DFT results

Ni3Pd5Ag (I4mm) / PBEsol+DMFT at 600 K with a fixed double counting / share of the density of states projected onto magnetic ions at the poorer gap edge in dynamical mean-field theory (0 if there is no gap or a wide band sets it): 0.00 %
BaPt₂As₂ (P4/nmm), u: 8.5, j: 0.93, double counting: fixed, bands: r2scan, kelvin: 600 / r2SCAN+DMFT at 600 K with U = 8.5 eV, J = 0.93 eV and a fixed double counting / share of the density of states projected onto magnetic ions at the poorer gap edge in dynamical mean-field theory (0 if there is no gap or a wide band sets it): 0.00 %
Th₂V₃Tc (R-3m), double counting: fixed, kelvin: 600 / PBEsol+DMFT at 600 K with a fixed double counting / share of the density of states projected onto magnetic ions at the poorer gap edge in dynamical mean-field theory (0 if there is no gap or a wide band sets it): 0.00 %
YCrC₂ (P6₃/mmc), double counting: fixed, bands: pbesol, kelvin: 600 / PBEsol+DMFT at 600 K with a fixed double counting / share of the density of states projected onto magnetic ions at the poorer gap edge in dynamical mean-field theory (0 if there is no gap or a wide band sets it): 0.00 %
Zr6Co16Si7 (Fm-3m) / PBEsol+DMFT at 600 K with a fixed double counting / share of the density of states projected onto magnetic ions at the poorer gap edge in dynamical mean-field theory (0 if there is no gap or a wide band sets it): 0.00 %
CaMn₃V₄O₁₂ (Im-3) / PBEsol+DMFT at 600 K / share of the density of states projected onto magnetic ions at the poorer gap edge in dynamical mean-field theory (0 if there is no gap or a wide band sets it): 0.00 %
Ti₂MoFe₆ (P6₃/mmc) / PBEsol+DMFT at 600 K with a fixed double counting / share of the density of states projected onto magnetic ions at the poorer gap edge in dynamical mean-field theory (0 if there is no gap or a wide band sets it): 0.00 %
CoRuAs₄ (P2/m), double counting: fixed, bands: pbesol, kelvin: 600 / PBEsol+DMFT at 600 K with a fixed double counting / share of the density of states projected onto magnetic ions at the poorer gap edge in dynamical mean-field theory (0 if there is no gap or a wide band sets it): 0.00 %